First-principles data

| Compound | Space group | Method | Result |
|---|---|---|---|
| Cs3Mo2O7Br | #194 | r2SCAN meta-GGA | absolute value of the nuclear quadrupole coupling constant of bromine 10.1 MHz; highest ν_NQR(Br) 5.03 MHz |
| TiRhPdIn | #119 | r2SCAN meta-GGA | absolute value of the nuclear quadrupole coupling constant of indium 5.54 MHz; highest ν_NQR(In) 0.923 MHz |
| Rb2CoFeSe4 | #70 | r²SCAN+rVV10 | absolute value of the nuclear quadrupole coupling constant of cobalt 28.4 MHz; highest ν_NQR(Co) 5.96 MHz; EFG V_zz (Fe) -1.32 ×10²¹ V/m²; η of the EFG at Fe 0.95; EFG V_zz (Se) -10.7 ×10²¹ V/m²; η of the EFG at Se 0.30 |
| Cs3AsO3 | P213 | r²SCAN+rVV10 | absolute value of the nuclear quadrupole coupling constant of oxygen 5.80 MHz; highest ν_NQR(O) 1.74 MHz |
| NaPbSI | #160 | r²SCAN+rVV10 | absolute value of the nuclear quadrupole coupling constant of iodine 262 MHz; highest ν_NQR(I) 78.7 MHz |
| BaCuBi | P-6m2 | r²SCAN+rVV10 | absolute value of the nuclear quadrupole coupling constant of copper 44.0 MHz; highest ν_NQR(Cu) 22.0 MHz; EFG V_zz (Bi) -21.4 ×10²¹ V/m²; η of the EFG at Bi 0.00; absolute value of the nuclear quadrupole coupling constant of bismuth 219 MHz; highest ν_NQR(Bi) 36.4 MHz |
| HfTiCN | #160 | r2SCAN meta-GGA | absolute value of the nuclear quadrupole coupling constant of nitrogen 0.146 MHz; highest ν_NQR(N) 0.110 MHz |
| MgCo2Si | #123 | r2SCAN meta-GGA | absolute value of the nuclear quadrupole coupling constant of cobalt 9.12 MHz; highest ν_NQR(Co) 1.95 MHz; EFG V_zz (Si) -1.91 ×10²¹ V/m²; η of the EFG at Si 0.00 |
| Rb2Sc2UTe6 | #12 | r²SCAN+rVV10 | absolute value of the nuclear quadrupole coupling constant of scandium 1.81 MHz; highest ν_NQR(Sc) 0.387 MHz |
| EuCu2Ge2 | #139 | r2SCAN meta-GGA | absolute value of the nuclear quadrupole coupling constant of copper 2.73 MHz; highest ν_NQR(Cu) 1.36 MHz; EFG V_zz (Ge) 7.19 ×10²¹ V/m²; η of the EFG at Ge 0.00; absolute value of the nuclear quadrupole coupling constant of germanium 34.1 MHz; highest ν_NQR(Ge) 5.68 MHz |
| NaTl3In2Cl6 | C2/m | r²SCAN+rVV10 | absolute value of the nuclear quadrupole coupling constant of indium 50.9 MHz; highest ν_NQR(In) 8.35 MHz |
| BaAsS2 | #5 | r²SCAN+rVV10 | absolute value of the nuclear quadrupole coupling constant of arsenic 148 MHz; highest ν_NQR(As) 76.6 MHz |
| BaMnP2Se8 | #147 | r²SCAN+rVV10 | absolute value of the nuclear quadrupole coupling constant of manganese 5.39 MHz; highest ν_NQR(Mn) 1.62 MHz; EFG V_zz (P) -1.80 ×10²¹ V/m²; η of the EFG at P 0.00 |
| CaLaMg2Sn2 | #164 | r2SCAN meta-GGA | absolute value of the nuclear quadrupole coupling constant of lanthanum 13.5 MHz; highest ν_NQR(La) 2.89 MHz; EFG V_zz (Mg) 1.70 ×10²¹ V/m²; η of the EFG at Mg 0.00; absolute value of the nuclear quadrupole coupling constant of magnesium 8.16 MHz; highest ν_NQR(Mg) 2.45 MHz |
| manganese monogermanide (MnGe) | #194 | r2SCAN meta-GGA | absolute value of the nuclear quadrupole coupling constant of germanium 8.81 MHz; highest ν_NQR(Ge) 1.47 MHz |
| Na2AuBi | #63 | r²SCAN+rVV10 | absolute value of the nuclear quadrupole coupling constant of bismuth 393 MHz; highest ν_NQR(Bi) 63.4 MHz |
| RbNa2RhH6 | P-3m1 | r2SCAN meta-GGA | absolute value of the nuclear quadrupole coupling constant of hydrogen 0.071 MHz; highest ν_NQR(H) 0.056 MHz |
| Ti2VB6 | #191 | r2SCAN meta-GGA | absolute value of the nuclear quadrupole coupling constant of vanadium 3.46 MHz; highest ν_NQR(V) 0.741 MHz; EFG V_zz (B) 0.30 ×10²¹ V/m²; η of the EFG at B 0.95; absolute value of the nuclear quadrupole coupling constant of boron 0.290 MHz; highest ν_NQR(B) 0.166 MHz |
| LiEu4(CN2)3I3 | #194 | r2SCAN meta-GGA | absolute value of the nuclear quadrupole coupling constant of iodine 19.2 MHz; highest ν_NQR(I) 5.70 MHz |
| SrCaMgSbAs | #36 | r²SCAN+rVV10 | absolute value of the nuclear quadrupole coupling constant of calcium 1.15 MHz; highest ν_NQR(Ca) 0.235 MHz; EFG V_zz (Mg) -0.92 ×10²¹ V/m²; η of the EFG at Mg 0.74; absolute value of the nuclear quadrupole coupling constant of magnesium 4.43 MHz; highest ν_NQR(Mg) 1.22 MHz |
| lithium hexahydroxyplatinate (Li2Pt(OH)6) | #147 | r²SCAN+rVV10 | absolute value of the nuclear quadrupole coupling constant of oxygen 7.85 MHz; highest ν_NQR(O) 2.15 MHz; EFG V_zz (H) 3.68 ×10²¹ V/m²; η of the EFG at H 0.08; absolute value of the nuclear quadrupole coupling constant of hydrogen 0.254 MHz; highest ν_NQR(H) 0.196 MHz |
| LaTcNiSi2 | #119 | r2SCAN meta-GGA | absolute value of the nuclear quadrupole coupling constant of technetium 1.33 MHz; highest ν_NQR(Tc) 0.222 MHz; EFG V_zz (Ni) -0.58 ×10²¹ V/m²; η of the EFG at Ni 0.00; absolute value of the nuclear quadrupole coupling constant of nickel 2.29 MHz; highest ν_NQR(Ni) 1.14 MHz |
| CuV2Te4 | Fd-3m | r²SCAN+rVV10 | absolute value of the nuclear quadrupole coupling constant of vanadium 5.02 MHz; highest ν_NQR(V) 0.986 MHz; EFG V_zz (Te) -3.97 ×10²¹ V/m²; η of the EFG at Te 0.05 |
| SrCuAtO6 | #149 | r²SCAN+U | absolute value of the nuclear quadrupole coupling constant of oxygen 7.80 MHz; highest ν_NQR(O) 2.13 MHz |